Simulation summary

We ran r2SCAN, harmonic, at constant volume on CaCuIn₅ (P4/mmm) and found that its CV(298 K) from r2SCAN harmonic phonons is 170.1 J/(mol K). When HfCoIrGa (F-43m) is calculated with r²SCAN, the distance to the convex hull is 0.0 meV/atom, the cohesive energy (E_coh) is 5.96 eV atom⁻¹, the Fermi-level density of states is 0.28 per eV per atom, the γ_bare is 2.60 mJ/(mol K²), the volumetric mass density is 13.97 g/cm3 and the E_form (SOC) is -0.698 eV atom⁻¹. When RhInO4 (P21/c) is calculated with PBEsol+DMFT, the coefficient of the T-linear term in the electronic heat capacity is 15.630 mJ/(mol K²). We ran r²SCAN on Eu₃TiO₆ (Cmc2₁) and found that its distance to the convex hull is 0.0 meV/atom, its cohesive energy (E_coh) is 6.18 eV atom⁻¹, its Fermi-level density of states is 1.02 per eV per atom, its γ_bare is 24.0 mJ/(mol K²) and its volumetric mass density is 6.69 g/cm3. We ran r²SCAN on Zr₉Nb₄O₃ (P6₃/mmc) and found that its distance to the convex hull is 0.0 meV/atom, its cohesive energy (E_coh) is 6.48 eV atom⁻¹, its Fermi-level density of states is 0.58 per eV per atom, its γ_bare is 22.1 mJ/(mol K²) and its volumetric mass density is 7.18 g/cm3. We ran r²SCAN on NbPt12Ga3 (P4/mmm) and found that its distance to the convex hull is 2 meV/atom, its cohesive energy (E_coh) is 5.74 eV atom⁻¹, its Fermi-level density of states is 0.48 per eV per atom, its γ_bare is 18.2 mJ/(mol K²), its volumetric mass density is 18.12 g/cm3 and its E_form (SOC) is -0.520 eV atom⁻¹. When NdFeGe₂ (P1̄) is calculated with r²SCAN, the distance to the convex hull is 52 meV/atom, the Fermi-level density of states is 0.41 per eV per atom, the γ_bare is 3.84 mJ/(mol K²), the volumetric mass density is 7.40 g/cm3 and the non-4f contribution to the total magnetic moment is 0.00 μB per formula unit. When KHgIn₃ (I4mm) is calculated with r²SCAN, the distance to the convex hull is 15 meV/atom, the cohesive energy (E_coh) is 1.93 eV atom⁻¹, the Fermi-level density of states is 0.43 per eV per atom, the γ_bare is 5.05 mJ/(mol K²), the volumetric mass density is 6.64 g/cm3 and the E_form (SOC) is -0.252 eV atom⁻¹.